According to PBEsol, TiHI [P63/mmc] has a lowest ω_opt(Γ) (< 0 if imaginary) of -283.9 1/cm.

According to PET-OMAD-S (machine-learned potential), La3Ta2N3O4 [I-4m2, tetragonal] has a lowest ω_opt(Γ) (< 0 if imaginary) of -40.98 1/cm.